We ran Meep, on r2SCAN with the gap of HSE06 on O₂SbTl (space group Pbcm) and found that its wire-grid polarisation extinction ratio for 248 nm light is 48.8 dB and its wire-grid polarizer transmittance at 248 nm is 42 %. When Ga₂Mg₇Pd₂ (space group C2/m) is calculated with Meep, on r2SCAN, the wire-grid polarisation extinction ratio for 248 nm light is 14.6 dB and the wire-grid polarizer transmittance at 248 nm is 44 %.